First-principles data

r2SCAN meta-GGA predicts that KH4C2PO6 (space group P2_1) has an energy above the convex hull of 101 meV per atom, a cohesive energy of 4.67 eV/atom and a crystallographic density Dx of 2.11 g/cm^3. r2SCAN meta-GGA predicts that WAcO4Br (space group C2/m) has an energy above the convex hull of 0.0 meV per atom, a cohesive energy of 6.26 eV/atom, a crystallographic density Dx of 6.08 g/cm^3 and an E_form (SOC) of -2.791 eV/atom. r2SCAN meta-GGA gives K2YbMoO8P (space group Ibca) an energy above the convex hull of 0.0 meV per atom, a cohesive energy of 5.40 eV/atom, a crystallographic density Dx of 4.16 g/cm^3 and an E_form (SOC) of -2.681 eV/atom. r2SCAN meta-GGA predicts that Be2NaKF6 (space group C2/c) has an energy above the convex hull of 0.0 meV per atom, a cohesive energy of 4.84 eV/atom and a crystallographic density Dx of 2.64 g/cm^3. r2SCAN+rVV10 gives KBr (space group Pm-3m) an energy above the convex hull of 33 meV per atom, a cohesive energy of 3.15 eV/atom and a crystallographic density Dx of 3.25 g/cm^3. In experiments on KBr (NaCl structure, Fm-3m), the cohesive energy is 2.94 eV per atom. In experiments on KBr (NaCl type, Fm-3m), the density is 2.75 g/cm³ (293 K, X-ray). r2SCAN+rVV10 gives ThSe2I2 (space group C2/m) an energy above the convex hull of 5 meV per atom, a cohesive energy of 4.26 eV/atom, a crystallographic density Dx of 5.65 g/cm^3 and an E_form (SOC) of -1.322 eV/atom. r2SCAN+rVV10 gives BSe2 (space group P2_1/c) an energy above the convex hull of 0.0 meV per atom, a cohesive energy of 4.07 eV/atom and a crystallographic density Dx of 3.90 g/cm^3. r2SCAN meta-GGA gives Nd2Zr2O7 (space group Fd-3m) (remark: 4f levels left out) an energy above the convex hull of 0.0 meV per atom and a crystallographic density Dx of 6.30 g/cm^3. As measured, it has a density of 6.34 g/cm³. r2SCAN+rVV10 gives C20H10ClFN2O (space group P-1) an energy above the convex hull of 304 meV per atom, a cohesive energy of 5.56 eV/atom and a crystallographic density Dx of 1.62 g/cm^3. r2SCAN+rVV10 gives TbRb3Sb2Te6 (space group C2/m) (remark: 4f levels left out) an energy above the convex hull of 1 meV per atom and a crystallographic density Dx of 5.33 g/cm^3. r2SCAN+rVV10 gives Pu2ScNa3Se6 (space group C2/m) an energy above the convex hull of 10 meV per atom, a cohesive energy of 4.38 eV/atom, a crystallographic density Dx of 5.92 g/cm^3 and an E_form (SOC) of -1.768 eV/atom. r2SCAN+rVV10 predicts that TlCaScCl6 (space group P-31c) has an energy above the convex hull of 22 meV per atom, a cohesive energy of 4.17 eV/atom, a crystallographic density Dx of 3.13 g/cm^3 and an E_form (SOC) of -2.296 eV/atom. r2SCAN meta-GGA predicts that YOF (space group Pbca) has an energy above the convex hull of 23 meV per atom, a cohesive energy of 6.80 eV/atom and a crystallographic density Dx of 5.22 g/cm^3. Experiment gives YOF (rhombohedral, R-3m) a density of 5.23 g/cm³ (powder, X-ray density, X-ray diffraction). r2SCAN+rVV10 gives TlLiNa2Br4 (space group Cmcm) an energy above the convex hull of 26 meV per atom, a cohesive energy of 3.07 eV/atom, a crystallographic density Dx of 4.35 g/cm^3 and an E_form (SOC) of -1.522 eV/atom. r2SCAN+U+rVV10 predicts that Mn2MgPbCl8 (space group P2/m) has an energy above the convex hull of 55 meV per atom, a crystallographic density Dx of 3.58 g/cm^3 and an E_form (SOC) of -1.622 eV/atom. r2SCAN+rVV10 predicts that SnPb3Te4 (space group Pmn2_1) has an energy above the convex hull of 155 meV per atom, a cohesive energy of 3.13 eV/atom, a crystallographic density Dx of 6.55 g/cm^3 and an E_form (SOC) of -0.226 eV/atom. r2SCAN meta-GGA gives AgTaF6 (space group P-31c) an energy above the convex hull of 6 meV per atom, a cohesive energy of 4.97 eV/atom, a crystallographic density Dx of 5.12 g/cm^3 and an E_form (SOC) of -2.957 eV/atom. r2SCAN+rVV10 predicts that NdCeH2Br4 (space group P-6m2) (remark: 4f levels left out) has an energy above the convex hull of 0.0 meV per atom, a crystallographic density Dx of 5.18 g/cm^3 and a net magnetisation (Nd-4f moments not included) of 0.00 μB per formula unit. r2SCAN+U+rVV10 predicts that CrAgF6 (space group P-1) has an energy above the convex hull of 0.0 meV per atom and a crystallographic density Dx of 4.59 g/cm^3. r2SCAN+rVV10 gives RaH4S3 (space group Pmc2_1) an energy above the convex hull of 0.0 meV per atom, a cohesive energy of 3.28 eV/atom, a crystallographic density Dx of 3.41 g/cm^3 and an E_form (SOC) of -0.748 eV/atom. r2SCAN+rVV10 gives C6H4N10S2Zn (space group C2/c) an energy above the convex hull of 388 meV per atom, a cohesive energy of 4.65 eV/atom and a crystallographic density Dx of 1.99 g/cm^3. r2SCAN+rVV10 predicts that CsKB2Br8 (space group P-3) has an energy above the convex hull of 9 meV per atom, a cohesive energy of 3.26 eV/atom and a crystallographic density Dx of 3.69 g/cm^3. r2SCAN+U+rVV10 predicts that CsErVBr6 (space group P312) (remark: 4f levels left out) has an energy above the convex hull of 46 meV per atom, a crystallographic density Dx of 4.07 g/cm^3 and a total magnetization excluding 4f moments of 3 μB per formula unit. r2SCAN meta-GGA gives Ca10Al3Ti4Ta3Si10O50 (space group P-1) an energy above the convex hull of 3 meV per atom, a cohesive energy of 6.58 eV/atom, a crystallographic density Dx of 4.16 g/cm^3, an E_form (SOC) of -3.294 eV/atom and a cohesive energy Ec including the spin-orbit interaction of 6.56 eV/atom.